r²SCAN gives TiRuP in P-62m a conventional cell volume of 122.9 Å³ and a number of formula units Z of 3.

r²SCAN predicts that Al6NiCo5 in Cmmm has a conventional cell volume of 276.0 Å³ and a number of formula units Z of 2.

rVV10 gives TeO2 in Pmc21 a conventional cell volume of 189.7 Å³ and a number of formula units Z of 4.

GGA-PBEsol gives LaGe4C4 in P-6m2 a conventional cell volume (9 atoms) of 174.6 Å³ and a volume per atom of 19.40 Å³.

GFN1-xTB (tight binding) predicts that Ga5InNAs5 in P3m1 has a conventional cell volume of 265.4 Å³, a number of atoms in the cell of 12 and a volume per atom of 22.11 Å³.

PET-OMAD-S (machine-learned potential) predicts that dhcp Al in P63/mmc has a conventional cell volume of 64.96 Å³ and a number of atoms in the cell of 4.

EAM (force field) gives PtCu5 in P2/m a conventional cell volume of 70.67 Å³ and a number of formula units Z of 1.

r²SCAN predicts that CoFe14Mn in R3m has a conventional cell volume (hexagonal axes, 48 atoms) of 567.8 Å³ and a volume per atom of 11.83 Å³.

GGA-PBEsol predicts that ordered NaCl0.8Br0.2 in R-3m has a conventional cell volume (hexagonal axes) of 679.8 Å³ and a number of atoms in the cell of 30.

GGA-PBE gives cubic double perovskite WMgBa2O6 a conventional cell volume (Z = 4) of 546.4 Å³.

rSCAN gives TiSi in Cmmm a conventional cell volume (Z = 2) of 57.67 Å³.

PET-OMat-S (machine-learned potential) predicts that AlInN2 in P-3m1 has a conventional cell volume of 103.6 Å³ and a number of formula units Z of 2.

HSE gives kesterite SnAg2CdS4 a conventional cell volume of 397.9 Å³ and a number of atoms in the cell of 16.

GGA-PBEsol gives SnIn2Ag2 in P4/mbm a conventional cell volume (10 atoms) of 217.5 Å³.

PET-OMat-S (machine-learned potential) gives TiZr3Se8 in Immm a conventional cell volume of 1250 Å³, a number of formula units Z of 4 and a volume per atom of 26.04 Å³.

revPBE+D3(BJ) gives AlInO3 in P63/mmc a conventional cell volume of 110.1 Å³, a number of formula units Z of 2 and a volume per atom of 11.01 Å³.